Simulation summary

Sn3WSe8 (space group R-3m) | PET-MAD-S 1.6 (machine-learned potential) (remark: doubtful: it includes the strain energy of another functional's geometry) | formation energy from the elements: -0.4 eV/atom
Pd1 Sc1 Zn11 (space group C2/m) | r2SCAN | formation energy from the elements: -0.2 eV/atom
manganese sulfate (space group Cmcm) | PBE+U | formation energy from the elements: -1.9 eV/atom [experimental value: formation enthalpy = -1064 kJ/mol (298 K)]
B2 Ga2 Ru3 (space group Cmmm) | HSE06 | formation energy from the elements: -0.4 eV/atom
MgGa2SnAs4 (space group I-42m) | r2SCAN+rVV10 | formation energy from the elements: -0.4 eV/atom
Rh7 Ti1 (space group Fm-3m) | MACE-MPA-0 (machine-learned potential) | formation energy from the elements: -0.3 eV/atom
Cl5 Cu1 K1 V1 (space group C2/c) | r2SCAN+U | formation energy from the elements: -1.5 eV/atom
Ga2 Mo1 O6 Sc1 (space group C2/c) | r2SCAN+U | formation energy from the elements: -2.5 eV/atom
Hf1 N1 Zr1 (space group Pmn2₁) | r2SCAN+SOC | formation energy from the elements: -1.4 eV/atom
Cu2 Ge1 Ni2 Zn3 (space group R-3m) | r2SCAN+rVV10 | formation energy from the elements: -0.2 eV/atom
MnOs2O8 (space group P-1) | r2SCAN+rVV10 | formation energy from the elements: -1.2 eV/atom
La4NiAg3 (space group P4/mmm) | r2SCAN | formation energy from the elements: -0.2 eV/atom